Computed values

Crystal  Symmetry  Case  Method  Remark  Result  experiment
zinc-blende gallium phosphide  -  V_P-N_P associate  HSE06 hybrid DFT  N_P–v_P can rearrange into a lower defect  metastable transition level ε(-/0) measured from the VBM 1.03 eV; metastable transition level ε(-/0) measured down from the CBM 1.21 eV; metastable transition level ε(2-/-) measured from the VBM 2.00 eV; metastable transition level ε(2-/-) measured down from the CBM 0.24 eV  -
InAsTe  Pnma  (001) surface  r2SCAN+rVV10  -  surface ionization energy 5.3 eV  -
intermetallic Sc₂Cu₃Ga  R3̄m  -  HSE06 hybrid DFT  doubtful: it includes the strain energy of another functional's geometry  enthalpy of formation -0.4 eV atom⁻¹  -
rock-salt calcium oxide  Fm3̄m  -  HSE06+BSE  -  Eb^exc of the direct-exciton ground state 0.488 eV; first bright exciton energy EX 5.198 eV; n(589 nm) with excitonic effects 2.037  refractive index = 1.837 (single crystal, at 589 nm, 298 K)